DFT results

| Formula | Symmetry | Theory | Result |
|---|---|---|---|
| Y2MnPt4As3 | P-4m2 | DFT (PBEsol) | unit cell volume (Z = 1) 180.7 Å³ |
| Rb2Cu3S4 | Fmmm | DFT (PBEsol) | unit cell volume 835.3 Å³; number of atoms in the cell 36 |
| Sn4TiS4Se6 | P3m1 | DFT-LDA | unit cell volume 343.3 Å³; number of formula units Z 1 |
| hexagonal hafnium diboride | - | OFR2 | unit cell volume 29.48 Å³; number of atoms in the cell 3 |
| Y5SiSe4 | I4/m | MACE-MPA-0 (machine-learned potential) | unit cell volume (Z = 2) 486.3 Å³; volume per atom 24.31 Å³ |
| CNBr | Pmmn | r2SCAN+D4 | unit cell volume (6 atoms) 132.4 Å³; volume per atom 22.07 Å³ |
| Ba4ZnAu | P4/mmm | WC | unit cell volume (6 atoms) 220.3 Å³ |
| Al2Ni | P-3m1 | DFT (PBE) | unit cell volume 41.54 Å³; number of formula units Z 1 |
| TaSi2 (tantalum disilicide) | I4/mmm | DFT (PBE) | unit cell volume 88.56 Å³; number of atoms in the cell 6 |
| AuAsO2 | R-3m | PW91 | unit cell volume (hexagonal axes, Z = 3) 179.4 Å³; volume per atom 14.95 Å³ |
| V3Cr | P4/mmm | SevenNet-l3i5 (machine-learned potential) | unit cell volume 51.41 Å³; number of atoms in the cell 4 |
| CaSnTe2 | P4/mmm | DFT-LDA | unit cell volume 123.6 Å³; number of formula units Z 1 |
| Ca2Si3GeO10 | P-1 | rigid-ion Morse (force field) | unit cell volume 173.0 Å³; number of formula units Z 1 |
| BeLa2As2Te | P-6m2 | DFT (PBEsol) | unit cell volume 196.6 Å³; number of formula units Z 1 |
| ZrHfSe4 | P-4m2 | PET-OMat-S (machine-learned potential) | unit cell volume 146.2 Å³; number of formula units Z 1; volume per atom 24.37 Å³ |
| TaSi | Cmmm | DFT (PBEsol) | unit cell volume 61.57 Å³; number of formula units Z 2 |
| Nb2V3Ga | Cm | r2SCAN meta-GGA | unit cell volume (Z = 4) 363.8 Å³ |
| Hf3Ge3N8 | R3 | DFT (PBEsol) | unit cell volume (hexagonal axes, Z = 3) 559.4 Å³ |
| Fe2Co3PdNi2 | Pmm2 | DFT (PBE) | unit cell volume 93.77 Å³; number of formula units Z 1 |
| Ga5Sb3Se3 | Pmm2 | r2SCAN meta-GGA | unit cell volume (11 atoms) 309.3 Å³ |
| YAsO3 | C2/c | r2SCAN+rVV10 | unit cell volume 1099 Å³; number of formula units Z 16 |
| Ba2Pt3Ga | Pmm2 | HSE06 hybrid DFT | unit cell volume (Z = 1) 157.3 Å³ |
| TlSe-type thallium monosulfide | - | r2SCAN meta-GGA | unit cell volume 429.0 Å³; number of formula units Z 8 |
| Mn2RuAl3 | P4/mmm | PET-OMat-S (machine-learned potential) | unit cell volume 79.03 Å³; number of atoms in the cell 6 |